## ZnKH3 (R3m, No. 160)
at 0 K, r2SCAN results
largest clamped Pockels coefficient r: 10.32 pm/V
clamped n³r in the best direction: 50.8 pm/V
largest clamped n³r over the permittivity along the field: 8.10 pm/V

## wurtzite MgTe (P63mc)
at 0 K, r2SCAN+rVV10 results
largest clamped Pockels coefficient r: 0.65 pm/V
largest clamped n³r: 7.3 pm/V
clamped n³r over the permittivity along the field in the best direction: 0.97 pm/V

## tetragonal SnZnNa2S4
at 0 K, r2SCAN results
largest clamped Pockels coefficient r: 3.13 pm/V
largest clamped n³r: 28.2 pm/V
clamped n³r over the permittivity along the field in the best direction: 3.86 pm/V

## RbGeIO6 (P312)
at 0 K, r2SCAN results
largest clamped Pockels coefficient r: 0.55 pm/V
largest clamped n³r: 3.0 pm/V
clamped n³r over the permittivity along the field in the best direction: 0.37 pm/V

## NaI3Br3 (P1, No. 1)
at 0 K, r2SCAN+rVV10 results
largest clamped Pockels coefficient r: 14.77 pm/V
clamped n³r in the best direction: 140.5 pm/V
largest clamped n³r over the permittivity along the field: 23.75 pm/V

## WZn3N4 (Pmn21, No. 31)
at 0 K, r2SCAN results
largest clamped Pockels coefficient r: 1.83 pm/V
clamped n³r in the best direction: 31.2 pm/V
largest clamped n³r over the permittivity along the field: 2.33 pm/V

## K5SbS4Cl2 (Amm2, No. 38)
at 0 K, r2SCAN+rVV10 results
largest clamped Pockels coefficient r: 4.26 pm/V
largest clamped n³r: 21.3 pm/V
clamped n³r over the permittivity along the field in the best direction: 3.54 pm/V

## Ta3LiK4O10 (P63mc, No. 186)
at 0 K, r2SCAN results
largest clamped Pockels coefficient r: 5.20 pm/V
largest clamped n³r: 25.0 pm/V
clamped n³r over the permittivity along the field in the best direction: 3.45 pm/V

## YLaS3 (Pnma, No. 62)
at 0 K, the Pockels tensor results
largest clamped Pockels coefficient r: 0.00 pm/V
largest clamped n³r over the permittivity along the field: 0.00 pm/V
clamped n³r in the best direction: 0.0 pm/V